First-principles data

| Compound | Symmetry | Functional | Result |
|---|---|---|---|
| monoclinic Tl2CuCrSe4 | C2/c | r²SCAN+rVV10 | DOS(EF) (with SOC) 0.27 per eV per atom |
| CuPS | Pnma | r²SCAN+rVV10 | shear modulus G 44 GPa; Young's modulus E 115 GPa |